crystal; symmetry; case; theory; remark; result
GaSiPS; P3m1; evaluated at temperature T = 600 K; r2SCAN+rVV10; -; "lattice thermal conductivity within one 100 nm grain (a) 15 W/(m K); lattice thermal conductivity within one 100 nm grain (b) 15 W/(m K); lattice thermal conductivity within one 100 nm grain (c) 0.67 W/(m K)"
BaSr2Bi2; P-3m1; -; r2SCAN+rVV10; -; "calculated least direct gap slope with log volume 0.26 eV; hydrostatic bulk modulus 21.6 GPa"
Zr4Fe2Al5; P2/m; -; r2SCAN; -; "mean Bader basin volume (Zr) 15.9 Å³; mean Bader basin volume (Fe) 17.7 Å³; mean Bader basin volume (Al) 20.1 Å³"
BaCu2O2; I4_1/amd; Cu vacancy, growth conditions most conducive to defect formation; r2SCAN with HSE06 band edges; further charges may be stable; formation energy with Fermi level in mid gap 0.78 eV
Ag3Ga3SiSe8; P-4; -; r2SCAN+rVV10 and r2SCAN; -; "strongest infrared line 431 cm-1; strongest infrared line's intensity 644 km/mol; total infrared intensity 2939 km/mol; highest polar longitudinal frequency 439 cm-1"
BaTmCo4O7; P1; -; r2SCAN+U; -; volume 13.4 Å³ per atom
TiO2; Pnma; CB electrons; HSE06 + SOC; -; "Seebeck coefficient at 900 K (doping 1e+18 per cm³) -801 μV/K; Seebeck coefficient at 900 K (doping 1e+19 per cm³) -603 μV/K; Seebeck coefficient at 900 K (doping 1e+20 per cm³) -405 μV/K; Seebeck coefficient at 900 K (doping 1e+21 per cm³) -210 μV/K"
Cu3TaTe3Se; R3m; -; HSE06; -; "electronic permittivity 7.51; refractive index 2.74; birefringence 0.092; reflectance below the gap 0.217; electronic polarisability 32.5 Å³ per formula unit"
BaCaGeO4; P2_1/m; -; r2SCAN; has imaginary modes; "electronic permittivity 3.17; refractive index 1.78; birefringence 0.058; reflectance below the gap 0.079; electronic polarisability 11.3 Å³ per formula unit; highest polar longitudinal frequency 832 cm-1"
Nb4SnB2S; P-6m2; -; r2SCAN; -; calculated band gap with spin-orbit coupling 0.00 eV
CoRh4Ti5; P4/mmm; -; PBEsol; -; calculated band gap 0.00 eV
C2/m SrBi2O4(100) deposited on F-43m AlP(110); -; -; r2SCAN+rVV10; -; "work of separation 0.614 J/m²; shortest distance across 1.80 Å; interface dipole -2.20 eV"
Sr2CuH6; I4/mmm; -; r2SCAN; -; "mean Bader charge (Sr) 1.48 e; mean Bader charge (Cu) 0.28 e; mean Bader charge (H) -0.54 e"
Sr2CrPt3As4; P-4m2; -; r2SCAN; metallic, and in good metals electrons carry most of the heat; "bulk over shear modulus 2.56; longitudinal sound speed 4.08 km/s; transverse sound speed 2.07 km/s; mean sound speed 2.32 km/s; Debye temperature 254 K; minimum lattice thermal conductivity 0.62 W/(m K)"
Fe2CoGe; P4/mmm; -; r2SCAN; -; "field gradient Vzz (Ge) -0.41 ×10²¹ V/m²; field gradient's asymmetry (Ge) 0.00; quadrupole coupling size (Ge) 1.92 MHz; highest NQR line (Ge) 0.321 MHz"
M'-type LuTaO4; -; N substituting for O, at (0.27, 0.43, -0.0), Wyckoff 4g, synthesis conditions most conducive to this defect; r2SCAN with HSE06 band edges; further charges may be stable; "formation energy with Fermi level at valence band top (charge +3) -2.81 eV; formation energy with Fermi level at valence band top (charge +2) -1.25 eV; formation energy with Fermi level at valence band top (charge +1) 0.63 eV; formation energy with Fermi level at valence band top (charge 0) 2.39 eV; formation energy with Fermi level at valence band top (charge -1) 4.29 eV"